Calculations on CaGaGe (space group Imm2) with DFT (r2SCAN) yield a mean Bader basin volume V_Bader of Ca of 14.8 Å³, a mean Bader basin volume V_Bader of Ga of 22.2 Å³ and a mean Bader basin volume V_Bader of Ge of 29.5 Å³.
Calculations on Sr₇ZrB₆O₁₈ (space group R3̄) with DFT (r2SCAN) yield a calculated band gap of 4.7 eV.